DFT results

1. Cu4 Ga4 Sr1 in I4/m: r2SCAN meta-GGA width of the hyperbolic frequency range 0.00 eV, interband ε2 averaged over 800–2500 nm 40
2. ScMgGe2 in P4/mmm: r2SCAN meta-GGA absolute value of eQV_zz/h at the magnesium nucleus 2.65 MHz, highest Mg NQR frequency 0.795 MHz, principal EFG component Vzz at the Ge site -11.8 ×10²¹ V/m², EFG asymmetry (Ge) 0.68, absolute value of eQV_zz/h at the germanium nucleus 56.0 MHz, highest Ge NQR frequency 8.97 MHz
3. Mo1 Ni1 Pd1 in Imm2: r2SCAN meta-GGA partial DOS of Mo 4d states at EF per eV and Mo atom 0.94, partial DOS of Ni 3d states at EF per eV and Ni atom 0.56, partial DOS of Pd 4d states at EF per eV and Pd atom 0.29
4. LaP in P63/mmc: HSE06 hybrid DFT calculated Eg^dir 0.60 eV
5. dmitryivanovite (CaAl2O4), (110) surface: r2SCAN meta-GGA surface energy per unit area 1.5 J/m2
6. Nb1 Np1 O6 Rb2 in Fm-3m: r2SCAN meta-GGA electron band mass 4.20 mₑ
7. Ir9 Ta2 Zr1 in P4/mmm: r2SCAN meta-GGA Fermi-level DOS including spin-orbit effects 0.43 per eV per atom, SOC-corrected cohesive energy 7.28 eV atom⁻¹
8. Ga1 Zn1 Zr2 in P4/mmm: r2SCAN meta-GGA calculated band gap 0.0 eV
9. Cu2 Nb1 in Immm: PET-OMat-S (machine-learned potential) (remark: doubtful: it relaxed to a cell whose proportions differ from the given one's by over 8%) lowest q = 0 optical phonon frequency ν_opt (minus sign if imaginary) 149.2 cm⁻¹
10. Al3 Co1 Rh2 in P4/mmm: r2SCAN meta-GGA average volume per atom 13 A^3/atom
11. Ga3 Ni1 Y2 in P3m1: r2SCAN meta-GGA real part of the dielectric function at 633 nm 3.8, Im(ε) at 633 nm 25
12. InSiS3 in R-3: r²SCAN+rVV10 compression modulus 37 GPa
13. As4 Cu2 Hf3 Pd2 in Pm: r2SCAN meta-GGA resistivity × MFP, worst axis 36.5 ×10⁻¹⁶ Ω m²
14. Ti9ZnAl2 in P4/mmm: r2SCAN meta-GGA compression modulus 109 GPa
15. SiC in P-4m2, +0.5% biaxial strain in the (001) plane: DFT-LDA DOS near EF (about ±0.2 eV) 0.255 states/eV per atom, strain energy per atom 0.476 meV/atom, direction-averaged in-plane stress σip (positive for tension) 1.545 GPa
16. Na2 Sr1 Te4 U1 in I-4m2: r²SCAN+rVV10 ΔE to next VB (same spin) 0.04 eV
17. I41/amd Sn(101)/P-6m2 WC(11-20) interface, lattice match 2: r²SCAN+rVV10 ideal work of separation 2.60 J/m2, minimum distance across the interface d_min 2.18 Å, interfacial contact potential -0.326 eV
18. LaCuAuSi2 in I-4m2: r2SCAN meta-GGA real part of the dielectric function at 633 nm 4.4, Im(ε) at 633 nm 16
19. K1 Rb3 Se6 U2 in C2/m: r²SCAN+rVV10 centroid of the occupied U 5f PDOS (E_VBM = 0) -0.78 eV, per-atom electron population of the occupied Se(4p) states 4.7, centroid of the occupied Se 4p PDOS (E_VBM = 0) -2.18 eV
20. Ag2 Be1 Sn1 Te4 in I-42m: r²SCAN+rVV10 elastic shear modulus 16 GPa, Young's modulus 43 GPa
21. CoCu4In3 in P3m1: PBEsol+DMFT highest long-lived on-site d-electron moment in the paramagnetic (PM) phase 1.748 μB, largest equal-time local magnetic moment of any d shell 1.907 μB
22. amorphous Si78La22 oxynitride with 47% N: r²SCAN+rVV10 (remark: a learned potential made the glass) minimum thermal conductivity at 300 K (Cahill-Pohl model) 1.1 W/(m K), Cahill–Pohl κ_min(T → ∞) 1.3 W/(m K), longitudinal acoustic velocity 6.36 km/s, transverse sound velocity 3.51 km/s
23. Ca1 Mg1 Sb1 in P4/nmm: r²SCAN+rVV10 elastic shear modulus 25 GPa, Young's modulus 63 GPa
24. NiY2GeO6 in R-3: HSE06 hybrid DFT lowest q = 0 optical phonon frequency ν_opt (minus sign if imaginary) 76.81 cm⁻¹